First-principles data

At the DFT-r2SCAN level, LiFeVSe3 in P21/m shows an iron 3d occupation number per atom of 6.5, an iron 3d band centre (filled states only, Fermi level at zero) of -3.22 eV, a vanadium 3d occupation number per atom of 3.7, a vanadium 3d band centre (filled states only, Fermi level at zero) of -1.90 eV, a selenium 4p occupation number per atom of 4.7 and a selenium 4p band centre (filled states only, Fermi level at zero) of -3.22 eV. According to DFT-r2SCAN, MgAl3 in Pm-3m has an aluminum 3p occupation number per atom of 2.4 and an aluminum 3p band centre (filled states only, Fermi level at zero) of -3.82 eV. According to r2SCAN+U, BaMo$_2$P$_3$O$_{12}$ in R-3c has an oxygen 2p occupation number per atom of 5.0 and an oxygen 2p band centre (filled states only, Fermi level at zero) of -4.76 eV. According to DFT-r2SCAN, ordered YGa$_{4.5}$Al$_{0.5}$ in P4/mmm has an aluminum 3p occupation number per atom of 1.8 and an aluminum 3p band centre (filled states only, Fermi level at zero) of -5.42 eV. According to r2SCAN+rVV10, Au$_2$ScBaSb$_2$ in P-3m1 has an antimony 5s occupation number per atom of 1.7, an antimony 5s band centre (filled states only, Fermi level at zero) of -10.24 eV, an antimony 5p occupation number per atom of 4.2 and an antimony 5p band centre (filled states only, Fermi level at zero) of -3.59 eV. At the r2SCAN+rVV10 level, VCs$_3$S$_4$ in Pnma shows a cesium 5p occupation number per atom of 6.0, an occupied Cs 5p band center relative to the valence band maximum of -7.44 eV, a vanadium 3d occupation number per atom of 3.7, an occupied V 3d band center relative to the valence band maximum of -1.90 eV, a sulfur 3p occupation number per atom of 4.9 and an occupied S 3p band center relative to the valence band maximum of -1.31 eV. According to DFT-r2SCAN, SrN2 in I4/mmm has a nitrogen 2p occupation number per atom of 3.8 and a nitrogen 2p band centre (filled states only, Fermi level at zero) of -5.66 eV. According to DFT-r2SCAN, RhYBN in P4/nmm has a nitrogen 2p occupation number per atom of 4.1 and a nitrogen 2p band centre (filled states only, Fermi level at zero) of -4.49 eV. According to DFT-r2SCAN, TlHgO$_5$P in C2/c has a thallium 6s occupation number per atom of 0.7, an occupied Tl 6s band center relative to the valence band maximum of -5.79 eV, a thallium 6p occupation number per atom of 0.7, an occupied Tl 6p band center relative to the valence band maximum of -4.28 eV, a mercury 5d occupation number per atom of 9.8 and an occupied Hg 5d band center relative to the valence band maximum of -5.00 eV. At the r2SCAN+rVV10 level, IrAuF$_6$ in P-1 shows a gold 5d occupation number per atom of 9.3, an occupied Au 5d band center relative to the valence band maximum of -2.35 eV, an iridium 5d occupation number per atom of 6.4, an occupied Ir 5d band center relative to the valence band maximum of -3.58 eV, a fluorine 2p occupation number per atom of 5.5 and an occupied F 2p band center relative to the valence band maximum of -4.94 eV. At the r2SCAN+rVV10 level, Ba$_3$OS$_2$ in C2/c shows a barium 5p occupation number per atom of 5.9, an occupied Ba 5p band center relative to the valence band maximum of -11.39 eV, an oxygen 2p occupation number per atom of 5.4, an occupied O 2p band center relative to the valence band maximum of -1.03 eV, a sulfur 3p occupation number per atom of 5.4 and an occupied S 3p band center relative to the valence band maximum of -0.72 eV. At the DFT-r2SCAN level, Al$_4$AuPt$_3$Sr$_2$ in P-4m2 shows a platinum 5d occupation number per atom of 9.2, a platinum 5d band centre (filled states only, Fermi level at zero) of -3.67 eV, a gold 5d occupation number per atom of 9.6, a gold 5d band centre (filled states only, Fermi level at zero) of -5.55 eV, an aluminum 3p occupation number per atom of 2.3 and an aluminum 3p band centre (filled states only, Fermi level at zero) of -3.28 eV. At the r2SCAN+rVV10 level, C12H14B2F8N2 in P21/c shows a carbon 2p occupation number per atom of 2.9, an occupied C 2p band center relative to the valence band maximum of -4.26 eV, a hydrogen 1s occupation number per atom of 0.7, an occupied H 1s band center relative to the valence band maximum of -5.05 eV, a boron 2p occupation number per atom of 0.8 and an occupied B 2p band center relative to the valence band maximum of -5.28 eV. According to DFT-r2SCAN, nickeline (NiAs) has a nickel 3d occupation number per atom of 8.8, a nickel 3d band centre (filled states only, Fermi level at zero) of -2.51 eV, an arsenic 4s occupation number per atom of 1.7, an arsenic 4s band centre (filled states only, Fermi level at zero) of -11.77 eV, an arsenic 4p occupation number per atom of 3.6 and an arsenic 4p band centre (filled states only, Fermi level at zero) of -4.40 eV. At the r2SCAN+rVV10 level, C$_{20}$H$_{20}$I$_3$N$_4$O$_2$Re in P-1 shows a carbon 2p occupation number per atom of 2.9, an occupied C 2p band center relative to the valence band maximum of -5.77 eV, an oxygen 2p occupation number per atom of 4.7, an occupied O 2p band center relative to the valence band maximum of -3.00 eV, an iodine 5p occupation number per atom of 5.2 and an occupied I 5p band center relative to the valence band maximum of -1.48 eV. At the DFT-r2SCAN level, BiK$_2$F$_5$ in Pnma shows a fluorine 2p occupation number per atom of 5.7 and an occupied F 2p band center relative to the valence band maximum of -2.38 eV.